compound	space group	functional	remark	result
CdI2-type silicon disulfide	-	optB88-vdW	-	volume of the conventional unit cell (Z = 1) 55.56 Å³
Nb6SeS	Pm-3	SevenNet-l3i5 (machine-learned potential)	-	unit cell volume (8 atoms) 134.3 Å³
Ti4Al2CN	P-3m1	PET-OMat-S (machine-learned potential)	-	volume of the unit cell (Z = 1) 109.2 Å³; volume per atom 13.65 Å³
gallium arsenate	I-4	PET-OMat-S (machine-learned potential)	-	volume of the conventional unit cell 204.4 Å³; number of atoms in the cell 12
GaY4CSb	Cmcm	r2SCAN	-	volume of the unit cell (28 atoms) 702.8 Å³
HgIn intermetallic	R-3m	MACE-MPA-0 (machine-learned potential)	-	unit-cell volume (hexagonal axes, Z = 3) 162.6 Å³
Cs2Tl3I5 (cesium thallium iodide)	C2/m	PBEsol	-	volume of the unit cell (20 atoms) 945.1 Å³
GaInBSb3	P3m1	PBEsol	-	unit cell volume 160.4 Å³; number of formula units Z 1
Ru2V2Ti2ScZr	P-4m2	PET-OMat-S (machine-learned potential)	-	unit cell volume (Z = 1) 132.6 Å³
LiIr4Al3 intermetallic	I4/mmm	r2SCAN	-	volume of the conventional unit cell (16 atoms) 208.5 Å³
K2CoPtF6 (potassium cobalt platinum fluoride)	P4/mmm	PBEsol	-	unit cell volume 146.7 Å³; number of formula units Z 1; volume per atom 14.67 Å³
demicheleite-(Cl) (bismuth sulfochloride)	Pnma	rev-vdW-DF2	-	cell volume V (Z = 4) 310.0 Å³
MgZnO2 (magnesium zinc oxide)	P3m1	MACE-MPA-0+D3(BJ) (machine-learned potential)	-	conventional cell volume 95.96 Å³; number of formula units Z 2
Na2AgTlBr6 (sodium silver thallium bromide)	R3	LDA	-	conventional cell volume (hexagonal axes) 821.9 Å³; number of atoms in the cell 30
CuGe2N3	Cmc2_1	r²SCANh	-	volume of the conventional unit cell 267.8 Å³; number of atoms in the cell 24
Ba4CaO5 (barium calcium oxide)	R-3m	r²SCAN+rVV10	-	unit-cell volume (hexagonal axes) 582.6 Å³; number of atoms in the cell 30
LaIn2GaN4 (lanthanum indium gallium nitride)	I-42m	r2SCAN	-	volume of the conventional unit cell 250.4 Å³; number of formula units Z 2
Pt3Ge4IrSe4	P1	r²SCAN+rVV10	-	cell volume V (Z = 1) 219.0 Å³
lithium tetraiodoaluminate	I-4	SG4	doubtful: it relaxed to a cell whose proportions differ from the given one's by over 8%	cell volume (12 atoms) 503.2 Å³
Rh2GaAs (rhodium gallium arsenide)	Pmn2_1	r²SCAN+rVV10	-	volume of the conventional unit cell 119.4 Å³; number of formula units Z 2; volume per atom 14.93 Å³
Pb4HgSe4Te	I4mm	r2SCAN	-	unit-cell volume 595.5 Å³; number of formula units Z 2
ZnCd2Se2Te	P1	r2SCAN	-	cell volume V (Z = 2) 344.4 Å³; volume per atom 28.70 Å³
C18H30F2O2P2	P-1	r²SCAN+rVV10	-	volume of the unit cell 456.8 Å³; number of formula units Z 1
CdSnO2	P4/nmm	PBE+D3(BJ)	-	unit-cell volume 129.9 Å³; number of atoms in the cell 8